Calculated properties

compound & symmetry & method & result \\
\hline
Ag2HgSnSe4 & I-42m & SevenNet-l3i5 (machine-learned potential) & volume of the unit cell 469.0 Å³; number of formula units Z 2 \\
trigonal Mo$_{5}$Ti & No. 164 & DFT-r2SCAN & unit cell volume 93.49 Å³; number of formula units Z 1; volume per atom 15.58 Å³ \\
L12 MnPt$_{3}$ & No. 221 & DFT (LDA) & volume of the unit cell 56.55 Å³; number of formula units Z 1 \\
CaGa2SiN4 & I-42m & PET-OMat-S (machine-learned potential) & unit cell volume (16 atoms) 193.2 Å³; volume per atom 12.07 Å³ \\
Sr2Bi2O5 & Pnma & r²SCAN+rVV10 & unit cell volume (Z = 4) 667.1 Å³ \\
rhombohedral CdSSeZn & No. 160 & Stillinger-Weber (force field) & volume of the conventional unit cell (hexagonal axes) 283.2 Å³; number of formula units Z 3; volume per atom 23.60 Å³ \\
tetragonal Ag$_{2}$GeSnSr & No. 107 & DFT-r2SCAN & unit cell volume (10 atoms) 235.4 Å³; volume per atom 23.54 Å³ \\
orthorhombic BaS$_{3}$Te & No. 62 & DFT-r2SCAN & cell volume V 582.0 Å³; number of formula units Z 4; volume per atom 29.10 Å³ \\
monoclinic HgMgSe$_{2}$ & No. 8 & DFT-HSE06 & conventional cell volume (16 atoms) 445.3 Å³; volume per atom 27.83 Å³ \\
orthorhombic Al$_{2}$Ca$_{3}$Sb$_{4}$ & No. 58 & r²SCAN+rVV10 & unit cell volume (Z = 2) 520.6 Å³ \\
tetragonal CuF$_{4}$Rb & No. 140 & r²SCAN+U & unit cell volume (Z = 4) 409.9 Å³; volume per atom 17.08 Å³ \\
tetragonal Bi$_{2}$ILaO$_{4}$ & No. 123 & r²SCAN+rVV10 & cell volume V (Z = 1) 154.2 Å³ \\
trigonal CdS$_{2}$Zn & No. 156 & DFT-PBEsol & conventional cell volume 174.6 Å³; number of formula units Z 2; volume per atom 21.82 Å³ \\
tetragonal NbAsO$_{5}$ (niobium oxide arsenate) & No. 85 & DFT-PBEsol & cell volume 176.2 Å³; number of formula units Z 2 \\
Cu2VTe4 & P-42m & rev-vdW-DF2 & cell volume V (Z = 1) 201.1 Å³ \\
VC & P-6m2 & DFT (LDA) & unit cell volume 17.74 Å³; number of atoms in the cell 2 \\